DFT results

compound & symmetry & functional & interband ε_2 averaged over 800–2500 nm \\
\hline
Rh5Pt3 & P4/mmm & r2SCAN & 72 \\
Co3ZnAl4 & P4/mmm & r2SCAN & 37 \\